crystal & space group & method & result \\
\hline
GaMn2Mo & Fm-3m & GGA-PBEsol & magnetic moment 0.99 μB per formula unit \\
Fe13Pt3 & Pm-3m & r²SCAN & net moment 39.01 μB/formula unit \\
As2Ir & Fm-3m & r²SCAN & total magnetic moment 0.00 μB/formula unit \\
BaBiPd2 & Pmmn & r²SCAN & magnetic moment per formula unit 0.00 μB \\